Simulation summary

* Hf4Ni3P8 [P-4m2, No. 115]: r2SCAN meta-GGA elastic modulus c11 266 GPa, elastic modulus c12 95.8 GPa, elastic modulus c13 125 GPa, elastic modulus c33 236 GPa, elastic modulus c44 91.0 GPa, elastic modulus c66 92.2 GPa
* Sc5Ir6Ga [Immm, No. 71]: r2SCAN meta-GGA elastic modulus c11 313 GPa, elastic modulus c12 137 GPa, elastic modulus c13 120 GPa, elastic modulus c22 293 GPa, elastic modulus c23 135 GPa, elastic modulus c33 316 GPa
* Sr13Ir2 [P-1, No. 2]: r2SCAN meta-GGA elastic modulus c11 24.0 GPa, elastic modulus c12 6.3 GPa, elastic modulus c13 6.5 GPa, elastic modulus c22 24.8 GPa, elastic modulus c23 9.4 GPa, elastic modulus c33 26.0 GPa
* Y2Pd4ZnAl3 [P-4m2]: r2SCAN meta-GGA elastic modulus c11 113 GPa, elastic modulus c12 102 GPa, elastic modulus c13 116 GPa, elastic modulus c33 127 GPa, elastic modulus c44 36.5 GPa, elastic modulus c66 19.0 GPa
* Zr2TiO6 [P4_2/mnm, No. 136]: r2SCAN meta-GGA elastic modulus c11 273 GPa, elastic modulus c12 187 GPa, elastic modulus c13 154 GPa, elastic modulus c33 478 GPa, elastic modulus c44 103 GPa, elastic modulus c66 210 GPa
* Fe4Pd5Pt4 [I4/m, No. 87]: r2SCAN meta-GGA elastic modulus c11 272 GPa, elastic modulus c12 169 GPa, elastic modulus c13 172 GPa, elastic modulus c33 268 GPa, elastic modulus c44 96.7 GPa, elastic modulus c66 91.6 GPa
* Ca3LaIr [C2/m]: r2SCAN meta-GGA elastic modulus c44 12.2 GPa, elastic modulus c55 15.8 GPa, elastic modulus c66 12.3 GPa, elastic modulus c15 8.8 GPa, elastic modulus c25 -1.6 GPa, elastic modulus c35 6.3 GPa
* NaZn(OH)3·3H2O [P-1, No. 2]: r²SCAN+rVV10 elastic modulus c44 10.6 GPa, elastic modulus c55 8.2 GPa, elastic modulus c66 11.2 GPa, elastic modulus c14 0.9 GPa, elastic modulus c15 0.4 GPa, elastic modulus c16 -2.6 GPa